crystal; symmetry; case; theory; mean lattice thermal conductivity κL at 300 K (BTE, machine learning potential) [W m-1 K-1]; largest principal value of the lattice thermal conductivity tensor at 300 K (machine learning interatomic potential, phonon BTE) [W m-1 K-1]; Boltzmann-transport lattice thermal conductivity κl along the poorest-conducting direction at 300 K from a machine-learned force field [W m-1 K-1]; κL anisotropy (max/min) at 300 K from the phonon BTE with an ML potential; MLIP-BTE average κ_lat at 300 K with no isotope scattering [W m-1 K-1]; mean frequency-normalised phonon linewidth at 300 K from MLIP-based Boltzmann transport [%]
ThTe2; P-3m1; temperature: 300; Boltzmann equation in PET-MAD, on a structure that the potential relaxed and DFT didn't; 6.20; 9.04; 0.52; 17.44; 6.27; 0.99
TlWO4; C2/c; temperature: 300; Boltzmann equation in PET-MAD, on a structure that the potential relaxed and DFT didn't; 2.00; 2.77; 1.45; 1.92; 2.01; 2.44